Simulation summary

DFT (r2SCAN) predicts that La1 Sn1 Zr1 [#139] has a distance to the convex hull of 12 meV per atom, a cohesive energy E$_c$ of 4.97 eV atom⁻¹, a N(E$_F$) of 0.46 per eV per atom, a bare electronic specific heat coefficient γ of 3.27 mJ/(mol K²), a density of 6.57 g/cm3 and a formation energy per atom including spin-orbit coupling of -0.675 eV atom⁻¹.
DFT (r2SCAN) predicts that B2 Co1 Cr2 [#65] has a distance to the convex hull of 39 meV per atom, a cohesive energy E$_c$ of 5.12 eV atom⁻¹, a N(E$_F$) of 0.43 per eV per atom, a bare electronic specific heat coefficient γ of 5.10 mJ/(mol K²) and a density of 6.77 g/cm3.
DFT (r2SCAN) gives Ag2 Ba1 Ca2 Sn2 [#166] a distance to the convex hull of 8 meV per atom, a cohesive energy E$_c$ of 3.23 eV atom⁻¹, a N(E$_F$) of 0.11 per eV per atom, a bare electronic specific heat coefficient γ of 1.75 mJ/(mol K²), a density of 5.30 g/cm3 and a formation energy per atom including spin-orbit coupling of -0.597 eV atom⁻¹.
DFT (r2SCAN) gives Ga3 Ir1 Sr1 [#63] a distance to the convex hull of 22 meV per atom, a cohesive energy E$_c$ of 4.07 eV atom⁻¹, a N(E$_F$) of 0.44 per eV per atom, a bare electronic specific heat coefficient γ of 5.25 mJ/(mol K²), a density of 8.12 g/cm3 and a formation energy per atom including spin-orbit coupling of -0.576 eV atom⁻¹.
DFT (r2SCAN) gives Au1 P1 Sc4 Se2 [#10] a distance to the convex hull of 95 meV per atom, a cohesive energy E$_c$ of 5.01 eV atom⁻¹, a N(E$_F$) of 0.55 per eV per atom, a bare electronic specific heat coefficient γ of 10.32 mJ/(mol K²), a density of 5.77 g/cm3 and a formation energy per atom including spin-orbit coupling of -1.527 eV atom⁻¹.
DFT (r2SCAN) gives Au1 La1 Zn2 [#38] a distance to the convex hull of 63 meV per atom, a cohesive energy E$_c$ of 3.11 eV atom⁻¹, a N(E$_F$) of 0.52 per eV per atom, a bare electronic specific heat coefficient γ of 4.92 mJ/(mol K²), a density of 9.43 g/cm3 and a formation energy per atom including spin-orbit coupling of -0.544 eV atom⁻¹.
DFT (r2SCAN) predicts that Mg2Ni3Si [R-3m] has a distance to the convex hull of 0.0 meV per atom, a cohesive energy E$_c$ of 4.12 eV atom⁻¹, a N(E$_F$) of 0.37 per eV per atom, a bare electronic specific heat coefficient γ of 5.22 mJ/(mol K²) and a density of 5.41 g/cm3.
DFT (r2SCAN) gives Al2 Nb1 Ni3 [#123] a distance to the convex hull of 25 meV per atom, a cohesive energy E$_c$ of 5.11 eV atom⁻¹, a N(E$_F$) of 0.62 per eV per atom, a bare electronic specific heat coefficient γ of 8.82 mJ/(mol K²) and a density of 7.16 g/cm3.
DFT (r2SCAN) predicts that SrPdCd2 [Cmcm] has a distance to the convex hull of 0.0 meV per atom, a cohesive energy E$_c$ of 2.53 eV atom⁻¹, a N(E$_F$) of 0.55 per eV per atom, a bare electronic specific heat coefficient γ of 5.20 mJ/(mol K²) and a density of 7.23 g/cm3.
DFT (r2SCAN) gives Au4 Ba7 Cu1 [#8] a distance to the convex hull of 46 meV per atom, a cohesive energy E$_c$ of 3.16 eV atom⁻¹, a N(E$_F$) of 0.67 per eV per atom, a bare electronic specific heat coefficient γ of 19.0 mJ/(mol K²), a density of 6.21 g/cm3 and a formation energy per atom including spin-orbit coupling of -0.504 eV atom⁻¹.
DFT (r2SCAN) gives Co1 Ir1 Ti2 Y1 [#107] a distance to the convex hull of 94 meV per atom, a cohesive energy E$_c$ of 5.62 eV atom⁻¹, a N(E$_F$) of 0.68 per eV per atom, a bare electronic specific heat coefficient γ of 8.00 mJ/(mol K²), a density of 8.09 g/cm3 and a formation energy per atom including spin-orbit coupling of -0.557 eV atom⁻¹.
r2SCAN+U predicts that Bi1 Ni1 O6 Po1 [#163] has a distance to the convex hull of 74 meV per atom, a N(E$_F$) of 0.05 per eV per atom, a bare electronic specific heat coefficient γ of 1.17 mJ/(mol K²), a density of 8.17 g/cm3 and a formation energy per atom including spin-orbit coupling of -0.863 eV atom⁻¹.